{"compound": "RuLa2Ba", "space_group": "R3m, No. 160", "method": "r2SCAN", "DOS at E_F [per eV per atom]": 0.44}
{"compound": "Mn6MgAs4", "space_group": "P-6m2, No. 187", "method": "r2SCAN", "DOS at E_F [per eV per atom]": 0.50}
{"compound": "Er5Sb3", "space_group": "Pnma", "method": "r2SCAN+rVV10", "DOS at E_F [per eV per atom]": 0.63}
{"compound": "Ga3AcSr", "space_group": "Cmcm, No. 63", "method": "r2SCAN", "DOS at E_F [per eV per atom]": 0.54}
{"compound": "Sc5ZrAu4", "space_group": "P4/mmm", "method": "r2SCAN", "DOS at E_F [per eV per atom]": 0.75}
{"compound": "Tl2KSb", "space_group": "Cmcm, No. 63", "method": "r2SCAN+rVV10", "DOS at E_F [per eV per atom]": 0.19}
{"compound": "UMnTl2Te4", "space_group": "P2/m, No. 10", "method": "r2SCAN+rVV10", "DOS at E_F [per eV per atom]": 0.23}
{"compound": "Ti3Mn2Al3", "space_group": "Immm", "method": "r2SCAN", "DOS at E_F [per eV per atom]": 0.60}